DFT results

According to PET-MAD-S 1.6+D3(BJ) (machine-learned potential), Mg2PbZnSe4 [I-42m] has a minimum optical phonon frequency ω_min at the Γ point (imaginary modes negative) of 52.95 1/cm. At the PET-OMAD-S (machine-learned potential) level, MoTaCN [No. 160] shows a minimum optical phonon frequency ω_min at the Γ point (imaginary modes negative) of 156.1 1/cm. According to r2SCAN+rVV10, C₈H₁₃I₂NO [No. 4] has a formation enthalpy of -0.17 eV atom⁻¹. At the r2SCAN+rVV10 level, the (11-20) surface of CuCoS2 [R-3m] (8.3 Å film) shows a specific surface energy of 1.03 J m⁻².